DFT results

formula; space group; system; theory; remark; lattice thermal conductivity along the b axis at 300 K from the Boltzmann transport equation with a machine-learning potential [W m-1 K-1]; κL along c at 300 K (MLIP-BTE) [W m-1 K-1]
MnPdPt2O6; Cmmm; temperature: 300; Boltzmann equation in PET-OMat, on a structure that the potential relaxed and DFT didn't; without scattering by spins; 19.39; 45.03